Crystal  Symmetry  Theory  Result
monoclinic CsInF₄·2H₂O  C2/c  r2SCAN shifted to the HSE06 gap  long-wavelength index of refraction 1.46; ε_inf 2.12; n(589 nm) 1.47; Δn (long-wavelength limit) 0.019; birefringence at a wavelength of 589 nm 0.019; V-number 83
monoclinic C₁₆H₁₂CdN₆O₄  C2/c  r2SCAN+rVV10 shifted to the HSE06 gap  long-wavelength index of refraction 1.84; ε_inf 3.40; n(589 nm) 1.92; Δn (long-wavelength limit) 0.331; birefringence at a wavelength of 589 nm 0.401; V-number 11
rhombohedral ZnCdRb₂Cl₆  R3̄  r2SCAN+rVV10 shifted to the HSE06 gap  long-wavelength index of refraction 1.79; ε_inf 3.21; n(589 nm) 1.83; Δn (long-wavelength limit) 0.004; birefringence at a wavelength of 589 nm 0.004; V-number 31
RbK3Au2Sb2  Pm  r2SCAN+rVV10 shifted to the HSE06 gap  long-wavelength index of refraction 2.73; ε_inf 7.46; n(589 nm) 3.51; Δn (long-wavelength limit) 0.619; birefringence at a wavelength of 589 nm 1.220; direct optical absorption onset E_onset at 1 μm⁻¹ 1.90 eV
SrBi2SnS6  R3  r2SCAN shifted to the HSE06 gap + spin-orbit coupling  long-wavelength index of refraction 3.07; ε_inf 9.41; n(589 nm) 3.82; Δn (long-wavelength limit) 0.065; birefringence at a wavelength of 589 nm 0.032; direct optical absorption onset E_onset at 1 μm⁻¹ 1.56 eV
monoclinic AuBrF₆  P2₁  r2SCAN+rVV10 shifted to the HSE06 gap  long-wavelength index of refraction 1.75; ε_inf 3.06; n(589 nm) 1.79; Δn (long-wavelength limit) 0.314; birefringence at a wavelength of 589 nm 0.342; V-number 27
orthorhombic Mn₂La₂Se₅  Ima2  r2SCAN+rVV10 shifted to the HSE06 gap  long-wavelength index of refraction 2.70; ε_inf 7.26; n(589 nm) 3.10; Δn (long-wavelength limit) 0.094; birefringence at a wavelength of 589 nm 0.226; direct optical absorption onset E_onset at 1 μm⁻¹ 1.97 eV
monoclinic C₂₂H₁₄ (pentacene)  P2₁  r2SCAN+rVV10 shifted to the HSE06 gap  long-wavelength index of refraction 2.05; ε_inf 4.20; n(589 nm) 2.21; Δn (long-wavelength limit) 0.740; birefringence at a wavelength of 589 nm 0.969; V-number 7.2
cubic CeSrF₆  Fm3̄m  r2SCAN shifted to the HSE06 gap  long-wavelength index of refraction 1.39; ε_inf 1.92; n(589 nm) 1.40; V-number 45; direct optical absorption onset E_onset at 1 μm⁻¹ 5.82 eV; theoretical onset–gap separation (E_onset − E_gap) 0.23 eV
trigonal MoW₂Se₄S₂  P3m1  r2SCAN+rVV10 shifted to the HSE06 gap  long-wavelength index of refraction 3.42; ε_inf 11.7; n(589 nm) 4.22; Δn (long-wavelength limit) 0.735; birefringence at a wavelength of 589 nm 1.497; direct optical absorption onset E_onset at 1 μm⁻¹ 1.89 eV
orthorhombic RbH₃Se  Pmc2₁  r2SCAN+rVV10 shifted to the HSE06 gap  long-wavelength index of refraction 1.70; ε_inf 2.89; n(589 nm) 1.75; Δn (long-wavelength limit) 0.094; birefringence at a wavelength of 589 nm 0.104; V-number 20
Rb2NaLuI6  Fm-3m  r2SCAN+rVV10 shifted to the HSE06 gap  long-wavelength index of refraction 1.88; ε_inf 3.53; n(589 nm) 1.94; V-number 21; direct optical absorption onset E_onset at 1 μm⁻¹ 4.59 eV; theoretical onset–gap separation (E_onset − E_gap) 0.18 eV
Cs3Tl2I3Br2  I4/mmm  r2SCAN+rVV10 shifted to the HSE06 gap  long-wavelength index of refraction 1.77; ε_inf 3.15; n(589 nm) 1.83; Δn (long-wavelength limit) 0.006; birefringence at a wavelength of 589 nm 0.005; V-number 19
monoclinic LiPSe₂  Cc  r2SCAN shifted to the HSE06 gap  long-wavelength index of refraction 2.79; ε_inf 7.80; n(589 nm) 3.51; Δn (long-wavelength limit) 0.357; birefringence at a wavelength of 589 nm 1.010; direct optical absorption onset E_onset at 1 μm⁻¹ 1.72 eV
PaOSI  R3m  r2SCAN+rVV10 shifted to the HSE06 gap  long-wavelength index of refraction 2.82; ε_inf 7.95; n(589 nm) 3.26; Δn (long-wavelength limit) 0.205; birefringence at a wavelength of 589 nm 0.188; direct optical absorption onset E_onset at 1 μm⁻¹ 1.84 eV
monoclinic CrLi₄SbO₆  C2  r2SCAN+U shifted to the HSE06 gap  long-wavelength index of refraction 1.87; ε_inf 3.48; n(589 nm) 1.89; Δn (long-wavelength limit) 0.068; birefringence at a wavelength of 589 nm 0.075; V-number 43
HfTi2O6  C2/m  r2SCAN shifted to the HSE06 gap  long-wavelength index of refraction 2.19; ε_inf 4.81; n(589 nm) 2.26; Δn (long-wavelength limit) 0.085; birefringence at a wavelength of 589 nm 0.096; V-number 27
cubic N₂H₈PtBr₆  Fm3̄m  r2SCAN+rVV10 shifted to the HSE06 gap  long-wavelength index of refraction 2.15; ε_inf 4.62; n(589 nm) 2.36; direct optical absorption onset E_onset at 1 μm⁻¹ 2.62 eV; theoretical onset–gap separation (E_onset − E_gap) 0.67 eV; direct optical absorption onset E_onset at 10 μm⁻¹ 2.80 eV
rhombohedral VTi₂MgO₆  R3  r2SCAN+U shifted to the HSE06 gap  long-wavelength index of refraction 2.59; ε_inf 6.72; n(589 nm) 2.40; Δn (long-wavelength limit) 0.221; birefringence at a wavelength of 589 nm 0.589; direct optical absorption onset E_onset at 1 μm⁻¹ 1.65 eV
orthorhombic C₄H₄O₆Pb  P2₁2₁2₁  r2SCAN+rVV10 shifted to the HSE06 gap  long-wavelength index of refraction 1.80; ε_inf 3.25; n(589 nm) 1.83; Δn (long-wavelength limit) 0.082; birefringence at a wavelength of 589 nm 0.087; V-number 41
trigonal USrKCl₆  P3̄1c  r2SCAN+U shifted to the HSE06 gap  long-wavelength index of refraction 1.64; ε_inf 2.68; n(589 nm) 1.67; Δn (long-wavelength limit) 0.029; birefringence at a wavelength of 589 nm 0.032; V-number 24
rhombohedral TlNiB₂O₆  R3̄  r2SCAN+U shifted to the HSE06 gap  long-wavelength index of refraction 2.40; ε_inf 5.75; n(589 nm) 2.92; Δn (long-wavelength limit) 0.636; birefringence at a wavelength of 589 nm 1.347; direct optical absorption onset E_onset at 1 μm⁻¹ 1.81 eV
acetic acid (C₂H₄O₂)  Pna2₁  r2SCAN+rVV10 shifted to the HSE06 gap  long-wavelength index of refraction 1.52; ε_inf 2.32; n(589 nm) 1.54; Δn (long-wavelength limit) 0.117; birefringence at a wavelength of 589 nm 0.123; V-number 68
tetragonal Pd₂Rb₃F₇  I4/mmm  r2SCAN shifted to the HSE06 gap  long-wavelength index of refraction 1.75; ε_inf 3.06; n(589 nm) 1.83; Δn (long-wavelength limit) 0.109; birefringence at a wavelength of 589 nm 0.151; V-number 11
orthorhombic SnCrAgS₄  Imma  r2SCAN shifted to the HSE06 gap  long-wavelength index of refraction 2.89; ε_inf 8.38; n(589 nm) 3.32; Δn (long-wavelength limit) 0.055; birefringence at a wavelength of 589 nm 0.157; direct optical absorption onset E_onset at 1 μm⁻¹ 1.45 eV
orthorhombic CsMnCmSe₃  Cmcm  r2SCAN+rVV10 shifted to the HSE06 gap  long-wavelength index of refraction 2.29; ε_inf 5.27; n(589 nm) 2.44; Δn (long-wavelength limit) 0.189; birefringence at a wavelength of 589 nm 0.270; V-number 10
Na2Mg5(PO4)4  P-1  r2SCAN shifted to the HSE06 gap  long-wavelength index of refraction 1.57; ε_inf 2.47; n(589 nm) 1.58; Δn (long-wavelength limit) 0.007; birefringence at a wavelength of 589 nm 0.007; V-number 86
triclinic MoPb₂CsF₈  P1̄  r2SCAN+U shifted to the HSE06 gap  long-wavelength index of refraction 1.71; ε_inf 2.94; n(589 nm) 1.75; Δn (long-wavelength limit) 0.060; birefringence at a wavelength of 589 nm 0.068; V-number 29
orthorhombic CS₂ (carbon disulphide)  Cmce  r2SCAN+rVV10 shifted to the HSE06 gap  long-wavelength index of refraction 2.11; ε_inf 4.44; n(589 nm) 2.24; Δn (long-wavelength limit) 0.706; birefringence at a wavelength of 589 nm 0.864; V-number 11
monoclinic C₂H₉BKN  P2₁/c  r2SCAN+rVV10 shifted to the HSE06 gap  long-wavelength index of refraction 1.56; ε_inf 2.44; n(589 nm) 1.58; Δn (long-wavelength limit) 0.023; birefringence at a wavelength of 589 nm 0.027; V-number 47
monoclinic CsCN₅  P2₁/c  r2SCAN shifted to the HSE06 gap  long-wavelength index of refraction 1.79; ε_inf 3.19; n(589 nm) 1.86; Δn (long-wavelength limit) 0.142; birefringence at a wavelength of 589 nm 0.207; V-number 13
monoclinic AcCeLi₂Se₄  P2/m  r2SCAN+rVV10 shifted to the HSE06 gap  long-wavelength index of refraction 2.27; ε_inf 5.16; n(589 nm) 2.36; Δn (long-wavelength limit) 0.075; birefringence at a wavelength of 589 nm 0.086; direct optical absorption onset E_onset at 1 μm⁻¹ 2.74 eV